| crystal | symmetry | method | permittivity at 633 nm (ε1) | permittivity at 633 nm (ε2) |
|---|---|---|---|---|
| Zr2GeSb | R-3m | r²SCAN | 7.9 | 22 |